Calculated properties

the study of a defect (r²SCAN, against HSE06's band edges) predicts that $\mathrm{H_{i}}$ in ScAlO$_{3}$ perovskite (space group Pnma, no. 62) has a defect formation enthalpy at mid-gap E$_{F}$ under the growth conditions most favourable to the defect of 1.93 eV. PBEsol predicts that Sr$_{2}$Ag$_{3}$AlSn$_{4}$ (space group P$\bar{4}$m2, no. 115) has a volume of 24.6 Å³ per atom. r2SCAN gives Ti$_{2}$MnPt$_{2}$CoAl$_{2}$ (space group C2, no. 5) (remark: not the ground state; doubtful) an energy per atom referenced to the P$\bar{4}$m2 atomic arrangement of -0.777 meV per atom. r2SCAN predicts that Ir$_{2}$InSi (space group P2/m, no. 10) has a V$_{zz}$(In) of -19.8 ×10²¹ V/m², an EFG asymmetry parameter η at the In site of 0.93, an absolute value of the nuclear quadrupole coupling constant of indium of 369 MHz, a highest zero-field quadrupole resonance frequency of the In nuclei of 57.0 MHz and a V$_{zz}$(Si) of -1.59 ×10²¹ V/m². r2SCAN gives Ca2NiIr3Si4 (space group P-4m2) a R(450 nm) of 48 %, a R(550 nm) of 57 %, a R(633 nm) of 67 % and a R(650 nm) of 68 %. r2SCAN predicts that Ca$_{3}$SeF$_{3}$ (space group R$\bar{3}$, no. 148) has a 11 component of the elastic stiffness tensor in Voigt notation of 94.2 GPa, a 12 component of the elastic stiffness tensor in Voigt notation of 32.9 GPa, a 13 component of the elastic stiffness tensor in Voigt notation of 39.8 GPa, a 33 component of the elastic stiffness tensor in Voigt notation of 108 GPa, a 44 component of the elastic stiffness tensor in Voigt notation of 40.1 GPa and a 14 component of the elastic stiffness tensor in Voigt notation of 0.0 GPa. r²SCAN+U gives InGa$_{2}$MoO$_{6}$ (space group C2/c, no. 15) (T = 600 K) a cutoff frequency for 50% of the phonon heat transport of 62 cm⁻¹ and a cutoff frequency for 90% of the phonon heat transport of 161 cm⁻¹. r²SCAN+rVV10 gives a-HfScO$_{x}$N$_{y}$ (Hf:Sc = 91:9, O:N = 71:29) (remark: a learned potential made the glass) a density of 9.40 g/cm3. r2SCAN gives ScInN (space group P4/nmm, no. 129) a theoretical energy gap of 0.00 eV. r2SCAN gives LaZr$_{2}$Co$_{9}$ (space group R$\bar{3}$m, no. 166) a 3d-projected electron count per Co site in the occupied bands of 7.8 and a centre of gravity of the occupied Co 3d states with respect to the Fermi energy of -2.60 eV. r2SCAN predicts that Sr$_{2}$Ag$_{2}$SeSF$_{2}$ (space group P4mm, no. 99) has a largest thickness-shear coupling k² of 0.1 %, a maximum clamped-film piezoelectric constant e$_{31}$,f of 0.08 C/m2 and a maximum energy harvesting figure of merit of 0.05 GPa. HSE12 predicts that the (110) surface plane of Co$_{4}$Ga$_{3}$Ge (space group P4/mmm, no. 123) (film 8.0 angstroms in thickness) (remark: doubtful) has a WF of 4.17 eV.